Within r²SCAN with HSE06 band edges, Sb_Ge in yavapaiite-type BaGe(PO4)2 is found to have a zero phonon line (hole capture at charge -1) of 3.50 eV, a relaxation energy (hole capture at charge -1) of 1.64 eV, a mean phonon energy (hole capture at charge -1) of 64 meV, an emission peak if radiative (hole capture at charge -1) of 1.86 eV and an emission width at 300 K (hole capture at charge -1) of 0.83 eV.
Within r²SCAN with HSE06 band edges, O_i in TiGeO4 in P21/c (remark: further charges may be stable) is found to have a zero phonon line (hole capture at charge -2) of 1.62 eV and a classical barrier to nonradiative capture (hole capture at charge -2) of 0.04 eV.
V on Mg's site in MgGeTe2 in R-3m was studied in r²SCAN+rVV10 with HSE06 band edges, where its zero phonon line (electron capture at charge +1) equals 0.45 eV, its relaxation energy (electron capture at charge +1) equals 0.13 eV, its emission peak if radiative (electron capture at charge +1) equals 0.32 eV and its emission width at 300 K (electron capture at charge +1) equals 0.19 eV.
Sr vacancy in Sr4BiI5 in C2/m (site 4i at 0.17 0 0.11) was studied in r²SCAN+rVV10 with HSE06 band edges (remark: further charges may be stable), where its zero phonon line (electron capture at charge -1) equals 0.90 eV, its relaxation energy (electron capture at charge -1) equals 0.38 eV, its mean phonon energy (electron capture at charge -1) equals 15 meV, its lower bound on the Huang Rhys factor (electron capture at charge -1) equals 24.9, its classical barrier to nonradiative capture (electron capture at charge -1) equals 0.18 eV and its emission peak if radiative (electron capture at charge -1) equals 0.52 eV.
Within r²SCAN with HSE06 band edges, V_Sb in half-Heusler HfCoSb is found to have a zero phonon line (electron capture at charge +1) of 0.76 eV, a relaxation energy (electron capture at charge +1) of 0.09 eV, an emission peak if radiative (electron capture at charge +1) of 0.67 eV and an emission width at 300 K (electron capture at charge +1) of 0.16 eV.
V_Al in indium aluminum nitride (InAlN2) in Pna21 was studied in r²SCAN with HSE06 band edges (remark: further charges may be stable), where its zero phonon line (hole capture at charge +1) equals 1.63 eV, its relaxation energy (hole capture at charge +1) equals 0.68 eV, its mean phonon energy (hole capture at charge +1) equals 56 meV, its lower bound on the Huang Rhys factor (hole capture at charge +1) equals 12.1, its classical barrier to nonradiative capture (hole capture at charge +1) equals 0.34 eV and its emission peak if radiative (hole capture at charge +1) equals 0.95 eV.
Within r²SCAN with HSE06 band edges, Cu_i in valentinite (Sb2O3) is found to have a zero phonon line (hole capture at charge -1) of 2.28 eV, a relaxation energy (hole capture at charge -1) of 0.65 eV, a mean phonon energy (hole capture at charge -1) of 51 meV, a lower bound on the Huang Rhys factor (hole capture at charge -1) of 12.6 and an emission peak if radiative (hole capture at charge -1) of 1.63 eV.
Pm_Zn in zinc beryllium sulfide (ZnBe2S3) in Fdd2 was studied in r²SCAN with HSE06 band edges (remark: further charges may be stable), where its zero phonon line (hole capture at charge 0) equals 3.21 eV, its relaxation energy (hole capture at charge 0) equals 0.32 eV, its mean phonon energy (hole capture at charge 0) equals 42 meV, its classical barrier to nonradiative capture (hole capture at charge 0) equals 6.51 eV, its emission peak if radiative (hole capture at charge 0) equals 2.89 eV and its emission width at 300 K (hole capture at charge 0) equals 0.33 eV.
Within r²SCAN with HSE06 band edges, V_Hf in hafnium zirconium oxide (HfZrO4) in P21 (remark: further charges may be stable) is found to have a zero phonon line (electron capture at charge -3) of 3.86 eV, a relaxation energy (electron capture at charge -3) of 1.51 eV, a mean phonon energy (electron capture at charge -3) of 55 meV, a lower bound on the Huang Rhys factor (electron capture at charge -3) of 27.2, a classical barrier to nonradiative capture (electron capture at charge -3) of 0.91 eV and an emission peak if radiative (electron capture at charge -3) of 2.35 eV.
Ge on P's site in beta-ZnP2 in P21/c (site 4e at 0.08 0.74 0.89) was studied in DD-RSH-CAM, where its zero phonon line (hole capture at charge -1) equals 1.01 eV, its relaxation energy (hole capture at charge -1) equals 0.18 eV, its mean phonon energy (hole capture at charge -1) equals 29 meV, its lower bound on the Huang Rhys factor (hole capture at charge -1) equals 6.1, its classical barrier to nonradiative capture (hole capture at charge -1) equals 0.97 eV and its emission peak if radiative (hole capture at charge -1) equals 0.83 eV.
A vanadium atom occupying an In lattice site in bismuth indium sulfide (BiInS3) in Pnma was studied in r²SCAN+rVV10 with HSE06 band edges, where its zero phonon line (electron capture at charge +1) equals 1.37 eV, its relaxation energy (electron capture at charge +1) equals 0.73 eV, its mean phonon energy (electron capture at charge +1) equals 25 meV, its lower bound on the Huang Rhys factor (electron capture at charge +1) equals 28.8, its classical barrier to nonradiative capture (electron capture at charge +1) equals 0.14 eV and its emission peak if radiative (electron capture at charge +1) equals 0.64 eV.
C vacancy in 27R-SiC in R3m (site 3a at 0 0 0.25) was studied in r²SCAN with HSE06 band edges, where its zero phonon line (hole capture at charge +1) equals 1.68 eV, its relaxation energy (hole capture at charge +1) equals 0.65 eV, its mean phonon energy (hole capture at charge +1) equals 63 meV, its lower bound on the Huang Rhys factor (hole capture at charge +1) equals 10.4, its classical barrier to nonradiative capture (hole capture at charge +1) equals 0.41 eV and its emission peak if radiative (hole capture at charge +1) equals 1.03 eV.
Within DD-RSH-CAM, V_O in cubic CeO2 (remark: further charges may be stable) is found to have a zero phonon line (hole capture at charge +1) of 3.35 eV, a relaxation energy (hole capture at charge +1) of 1.12 eV, a mean phonon energy (hole capture at charge +1) of 64 meV, a lower bound on the Huang Rhys factor (hole capture at charge +1) of 17.6, a classical barrier to nonradiative capture (hole capture at charge +1) of 1.11 eV and an emission peak if radiative (hole capture at charge +1) of 2.23 eV.
O_i in Dy(IO3)3 in P21/c was studied in r²SCAN with HSE06 band edges, where its zero phonon line (electron capture at charge -1) equals 2.09 eV, its relaxation energy (electron capture at charge -1) equals 1.10 eV, its mean phonon energy (electron capture at charge -1) equals 56 meV, its classical barrier to nonradiative capture (electron capture at charge -1) equals 0.22 eV, its emission peak if radiative (electron capture at charge -1) equals 0.99 eV and its emission width at 300 K (electron capture at charge -1) equals 0.66 eV.
Within r²SCAN with HSE06 band edges, Ni_Ga in zincblende GaP in F-43m (remark: further charges may be stable) is found to have a zero phonon line (electron capture at charge 0) of 1.60 eV, a relaxation energy (electron capture at charge 0) of 0.22 eV, a mean phonon energy (electron capture at charge 0) of 28 meV, a lower bound on the Huang Rhys factor (electron capture at charge 0) of 7.7, a classical barrier to nonradiative capture (electron capture at charge 0) of 2.19 eV and an emission peak if radiative (electron capture at charge 0) of 1.38 eV.
C_S in 2H-WS2 was studied in HSE06 (remark: further charges may be stable), where its zero phonon line (electron capture at charge 0) equals 0.87 eV, its relaxation energy (electron capture at charge 0) equals 0.08 eV, its mean phonon energy (electron capture at charge 0) equals 65 meV, its lower bound on the Huang Rhys factor (electron capture at charge 0) equals 1.3, its classical barrier to nonradiative capture (electron capture at charge 0) equals 1.88 eV and its emission peak if radiative (electron capture at charge 0) equals 0.79 eV.
Within r²SCAN+rVV10 with HSE06 band edges, Te vacancy in Cs2Te3 in Cmc21 (site 8b at 0.25 0.33 0.85) is found to have a zero phonon line (electron capture at charge +1) of 0.75 eV, a relaxation energy (electron capture at charge +1) of 0.45 eV, a mean phonon energy (electron capture at charge +1) of 7 meV, a lower bound on the Huang Rhys factor (electron capture at charge +1) of 63.5 and a classical barrier to nonradiative capture (electron capture at charge +1) of 0.05 eV.
Within r²SCAN with HSE06 band edges, N_S in magnesium cadmium sulfide (Mg4CdS5) in I-4m2 (Wyckoff 4f, x = 0, y = 0.5, z = 0.65) (remark: further charges may be stable) is found to have a zero phonon line (electron capture at charge 0) of 2.66 eV, a relaxation energy (electron capture at charge 0) of 0.79 eV, a mean phonon energy (electron capture at charge 0) of 41 meV, a lower bound on the Huang Rhys factor (electron capture at charge 0) of 19.1, a classical barrier to nonradiative capture (electron capture at charge 0) of 1.10 eV and an emission peak if radiative (electron capture at charge 0) of 1.87 eV.
V_Si in β-Si3N4 in P63/m was studied in r²SCAN with HSE06 band edges, where its zero phonon line (electron capture at charge -3) equals 2.18 eV, its relaxation energy (electron capture at charge -3) equals 0.80 eV, its mean phonon energy (electron capture at charge -3) equals 96 meV, its lower bound on the Huang Rhys factor (electron capture at charge -3) equals 8.3, its classical barrier to nonradiative capture (electron capture at charge -3) equals 0.59 eV and its emission peak if radiative (electron capture at charge -3) equals 1.38 eV.
Zr_Sc in calcite-type ScBO3 in R-3c was studied in r²SCAN with HSE06 band edges (remark: further charges may be stable), where its zero phonon line (hole capture at charge 0) equals 5.32 eV.
Within r²SCAN+rVV10 with HSE06 band edges, interstitial H in Na3Tm2InSe6 in C2/m is found to have a zero phonon line (hole capture at charge -1) of 1.51 eV.
V_F in barium magnesium fluoride (BaMgF4) in Cmc21 (4a position with (x, y, z) = (0, 0.48, 0.35)) was studied in r²SCAN with HSE06 band edges, where its zero phonon line (hole capture at charge 0) equals 7.64 eV, its relaxation energy (hole capture at charge 0) equals 2.02 eV, its mean phonon energy (hole capture at charge 0) equals 34 meV, its lower bound on the Huang Rhys factor (hole capture at charge 0) equals 59.4, its classical barrier to nonradiative capture (hole capture at charge 0) equals 3.93 eV and its emission peak if radiative (hole capture at charge 0) equals 5.63 eV.
Mg_Ga in indium gallium oxide (InGaO3) in R-3 was studied in r²SCAN with HSE06 band edges (remark: further charges may be stable), where its zero phonon line (electron capture at charge 0) equals 2.45 eV, its relaxation energy (electron capture at charge 0) equals 1.06 eV, its mean phonon energy (electron capture at charge 0) equals 48 meV, its lower bound on the Huang Rhys factor (electron capture at charge 0) equals 22.1, its classical barrier to nonradiative capture (electron capture at charge 0) equals 0.45 eV and its emission peak if radiative (electron capture at charge 0) equals 1.38 eV.
Se vacancy in Sb2SeS2 in Pnma was studied in r²SCAN+rVV10 with HSE06 band edges (remark: further charges may be stable; By its imaginary polar vibration the perfect crystal would distort at 0 K, and these numbers are for the undistorted form), where its zero phonon line (electron capture at charge +2) equals 0.41 eV, its relaxation energy (electron capture at charge +2) equals 0.47 eV, its mean phonon energy (electron capture at charge +2) equals 12 meV, its lower bound on the Huang Rhys factor (electron capture at charge +2) equals 38.9 and its classical barrier to nonradiative capture (electron capture at charge +2) equals 0.00 eV.
Within r²SCAN with HSE06 band edges, Tl_Pb in lead samarium aluminum oxide (Pb2SmAl3O8) in Pn-3m (remark: further charges may be stable; The perfect crystal gains by a distortion that a defect or a carrier set off in another calculation, so it is probably unstable at 0 K, and these numbers are for the undistorted form) is found to have a zero phonon line (electron capture at charge 0) of 2.87 eV, a relaxation energy (electron capture at charge 0) of 1.29 eV, a mean phonon energy (electron capture at charge 0) of 43 meV, a lower bound on the Huang Rhys factor (electron capture at charge 0) of 30.2, a classical barrier to nonradiative capture (electron capture at charge 0) of 0.49 eV and an emission peak if radiative (electron capture at charge 0) of 1.58 eV.
B on Si's site in SrCaSi in Pnma was studied in r²SCAN with HSE06 band edges (remark: further charges may be stable), where its zero phonon line (hole capture at charge -1) equals 0.66 eV, its relaxation energy (hole capture at charge -1) equals 0.16 eV, its mean phonon energy (hole capture at charge -1) equals 23 meV, its lower bound on the Huang Rhys factor (hole capture at charge -1) equals 7.3, its classical barrier to nonradiative capture (hole capture at charge -1) equals 0.38 eV and its emission peak if radiative (hole capture at charge -1) equals 0.50 eV.
V_S in AgZnPS4 in Pna21 (4a position with (x, y, z) = (0.17, 0.95, 0.85)) was studied in r²SCAN with HSE06 band edges (remark: further charges may be stable), where its zero phonon line (electron capture at charge +1) equals 2.56 eV, its relaxation energy (electron capture at charge +1) equals 0.93 eV, its mean phonon energy (electron capture at charge +1) equals 30 meV, its classical barrier to nonradiative capture (electron capture at charge +1) equals 0.71 eV, its emission peak if radiative (electron capture at charge +1) equals 1.63 eV and its emission width at 300 K (electron capture at charge +1) equals 0.54 eV.
Al_Ti in strontium titanium nitride (Sr5Ti2N6) in C2/c was studied in r²SCAN with HSE06 band edges, where its zero phonon line (electron capture at charge 0) equals 1.94 eV, its relaxation energy (electron capture at charge 0) equals 0.47 eV, its mean phonon energy (electron capture at charge 0) equals 50 meV, its lower bound on the Huang Rhys factor (electron capture at charge 0) equals 9.4, its classical barrier to nonradiative capture (electron capture at charge 0) equals 1.14 eV and its emission peak if radiative (electron capture at charge 0) equals 1.47 eV.
Within r²SCAN with HSE06 band edges, In_Ag in silver indium tungsten oxide (AgInW2O8) in P2/c (remark: further charges may be stable) is found to have a zero phonon line (hole capture at charge 0) of 2.53 eV, a relaxation energy (hole capture at charge 0) of 0.61 eV, a mean phonon energy (hole capture at charge 0) of 52 meV, a lower bound on the Huang Rhys factor (hole capture at charge 0) of 11.8, a classical barrier to nonradiative capture (hole capture at charge 0) of 1.49 eV and an emission peak if radiative (hole capture at charge 0) of 1.91 eV.
Within r²SCAN with HSE06 band edges, Co on Ca's site in CaSeO4 in I41/a (remark: further charges may be stable) is found to have a zero phonon line (hole capture at charge -2) of 4.14 eV, a relaxation energy (hole capture at charge -2) of 1.75 eV, a mean phonon energy (hole capture at charge -2) of 33 meV, a lower bound on the Huang Rhys factor (hole capture at charge -2) of 53.3, a classical barrier to nonradiative capture (hole capture at charge -2) of 0.82 eV and an emission peak if radiative (hole capture at charge -2) of 2.39 eV.
Within r²SCAN+rVV10 with HSE06 band edges, Zr_Dy in sodium dysprosium selenide (NaDySe2) in R-3m (remark: further charges may be stable) is found to have a zero phonon line (hole capture at charge 0) of 1.92 eV, a relaxation energy (hole capture at charge 0) of 0.36 eV, a mean phonon energy (hole capture at charge 0) of 22 meV, a lower bound on the Huang Rhys factor (hole capture at charge 0) of 16.6, a classical barrier to nonradiative capture (hole capture at charge 0) of 1.68 eV and an emission peak if radiative (hole capture at charge 0) of 1.56 eV.
F on S's site in AgCuCdSiS4 in I-4 was studied in r²SCAN with HSE06 band edges, where its zero phonon line (hole capture at charge 0) equals 1.79 eV, its relaxation energy (hole capture at charge 0) equals 0.77 eV, its mean phonon energy (hole capture at charge 0) equals 18 meV, its classical barrier to nonradiative capture (hole capture at charge 0) equals 0.33 eV, its emission peak if radiative (hole capture at charge 0) equals 1.01 eV and its emission width at 300 K (hole capture at charge 0) equals 0.48 eV.